Q: What does r²SCAN+D3(BJ) give for trigonal HfSeTe (space group P3m1) (+1.2% axial strain in the [11-20] direction)?
A: The lowest optical phonon at the zone centre (negative if imaginary) is 16.58 cm⁻¹.

Q: What does r2SCAN give for tetragonal GaMnAs₂ (110) (space group I-42d)?
A: The surface energy is 0.69 J/m2.